Calculated properties

r2SCAN meta-GGA gives IrCu7 in Fm-3m a total DOS at the Fermi energy calculated with SOC of 0.43 per eV per atom and a cohesive energy Ec including the spin-orbit interaction of 4.18 eV per atom.